Simulation summary

* MgCdZnTe3(10-10) slab [P6_3mc], 3.9 Å film: DFT-PBEsol average distance from each atom to its closest neighbor 2.658 Å, slab thickness between the outermost nuclei 2.120 Å, shortest interatomic distance 2.568 Å
* Ag2InSn [P3m1], +2% biaxial strain in the (0001) plane, other dimensions held: DFT-r2SCAN theoretical band gap 0.00 eV
* Ge2SiO6 [C2]: DFT-r2SCAN heat of formation -2.17 eV/atom
* La2CuAuSe4 [Pma2]: DFT-HSE06 theoretical band gap 1.72 eV
* PbWO4 (lead tungstate) [I4_1/a], temperature: 300: Boltzmann equation in PET-MAD, on a structure that the potential relaxed and DFT didn't κC/(κP + κC) at 300 K (phonon BTE, ML potential) 25 %, four-phonon scattering fraction for heat-carrying phonons at 300 K (BTE, MLIP) 17 %, phonon mean free path at 50% cumulative lattice thermal conductivity at 300 K (BTE, machine-learning potential) 3.5 nm
* SnGeO3 [R-3]: DFT-HSE06 theoretical band gap 3.70 eV
* gamma-indium monoselenide [R3m], start: r²SCAN: G0W0@r²SCAN minimum direct G0W0 band gap (r2SCAN starting point) 1.44 eV, energy difference between the lowest direct and fundamental quasiparticle gaps (G₀W₀, r²SCAN starting point) 0.00 eV; vs experimental value: smallest direct gap 1.35 eV (rhombohedral)
* cubic aluminum arsenide, -1% uniaxial strain along [111]: DFT-PBEsol cell length a 5.671 Å, ρ 3.712 g/cm³, average distance from each atom to its closest neighbor 2.448 Å, minimum distance from Al to its nearest neighbors 2.448 Å, maximum distance from Al to its first-shell neighbors 2.458 Å, average strain perpendicular to the loading direction 0.218 %; vs experimental value: unstrained AlAs (F-43m): a = 5.66 Å (298 K), density 3.73 g/cm³ (300 K)
* B2S3 (boron sulfide) [P2_1/c]: r²SCAN+rVV10 with independent particles and HSE06's gap, at long wavelengths independent-particle birefringence Δn in the long-wavelength limit 0.612, static refractive index in the independent-particle approximation 2.19
* NbWSi4 [C2/m]: PET-OMAD-S (machine-learned potential) lowest zone-center optical phonon frequency (negative if imaginary) 166.7 cm⁻¹
* Ba6Dy3GaO12 [P2/c], compare: mixture: DFT (LDA) (remark: 4f levels left out) volume V calculated within the local density approximation (LDA) 16.01 Å³/atom, energy of formation ΔEf (DFT-LDA) -3.174 eV/atom
* CoRh3 [Pm-3m]: DFT-r2SCAN ρ 11.49 g/cm³, cohesive energy Ec 5.24 eV/atom, DOS at EF 0.98 per eV per atom